Calculated properties

Q: What does r²SCAN give for K2H2P2O6·H2O (P21/c)?
A: The electron effective mass is 1.00 m_e.

Task: estimate the r²SCAN result for NaAg3ZrSe4 (P-43m) (+1% biaxial strain in the (111) plane).
Answer: static relative permittivity 7.0

Task: estimate the r²SCAN result for TaTiCN (P-6m2).
Answer: calculated density 9.861 g cm⁻³, mean distance to the closest neighbouring atom 2.199 Å, lattice parameter a 2.981 Å, unit cell dimension c 11.15 Å and average nearest-neighbor distance at the 6-coordinate Ti site 2.204 Å

Task: estimate the r²SCAN+rVV10 result for trigonal PtP2O6F2 (P-3) (temp. 600 K).
Answer: lattice contribution to the thermal conductivity parallel to a 4.6 W m-1 K-1 and lattice contribution to the b-axis thermal conductivity 4.6 W m-1 K-1

Q: What does r²SCAN + SOC give for Sc5TiCo6 (Cmmm)?
A: The spin magnetization is 0.12 T.

Q: What does HSE06 give for the Nb_Ti defect in orthorhombic Ti2PtBa4O10 (Cmce)?
A: The (-1/+1) CTL above the VBM is 2.47 eV and the (-1/+1) CTL below the CBM is 1.23 eV.

Q: What does HSE06 give for orthorhombic WCa3N4 (Pmn21)?
A: The computed bandgap is 3.87 eV.

Q: What does r²SCAN give for Mg5Au4In (P4/mmm)?
A: The ρλ figure of merit along the worst transport axis is 13.4 ×10⁻¹⁶ Ω m².

Task: estimate the PBEsol result for rhombohedral AuPtLa2 (R3m).
Answer: density of electronic states g(E) within roughly 0.2 eV on either side of the Fermi level 0.582 states/eV per atom, mean magnitude of the group velocity on the Fermi surface 3.649 10⁵ m/s, Hill-averaged shear modulus GH 20.15 GPa, Young's modulus (Voigt–Reuss–Hill average) 55.19 GPa, elastic stiffness c11 88.90 GPa and elastic stiffness c12 59.16 GPa

Task: estimate the r²SCAN+rVV10 result for tetragonal In2AgPSe2 (I-4m2) (temp. 300 K).
Answer: lattice thermal conductivity along the a axis within a single 100 nm grain 1.4 W m-1 K-1, phonon thermal conductivity in the b direction inside one 100 nm grain 1.4 W m-1 K-1 and phonon thermal conductivity in the c direction inside one 100 nm grain 0.45 W m-1 K-1

Task: estimate the r²SCAN+U result for monoclinic MnBF5 (C2/c).
Answer: bulk modulus B 25 GPa

Task: estimate the r²SCAN+U result for a neutral V vacancy in AlVO3 (R-3).
Answer: total magnetic moment change ΔM upon vacancy formation 1 Bohr magnetons

Task: estimate the r²SCAN result for trigonal FeNi3Se4 (P-3m1).
Answer: maximum local magnetic moment 3.26 Bohr magnetons, magnetization 0.179 T and absolute spin polarisation at the Fermi level 69 %

Task: estimate the PET-OMat-S (machine-learned potential) result for orthorhombic FeLu3O6 (Cmc21).
Answer: Hill-averaged shear modulus GH 66.10 GPa, Young's modulus (Voigt–Reuss–Hill average) 172.3 GPa, polycrystalline Poisson's ratio ν (Hill average) 0.304, aggregate compressional wave velocity VP 5.130 km s⁻¹, polycrystalline shear wave velocity 2.724 km s⁻¹ and Debye temperature (elastic) 389.3 K

Task: estimate the PET-MAD-S 1.6 (machine-learned potential) result for tetragonal ZnAu5Sr (I-4m2) (at 2.5 GPa).
Answer: average volume per atom 19.3 A^3/atom

Task: estimate the r²SCAN+rVV10 result for K4YU3S8 (R-3m).
Answer: magnitude of the U spin magnetic moment with spin-orbit coupling 2.37 Bohr magnetons and total spin magnetization with SOC 8.66 μB per formula unit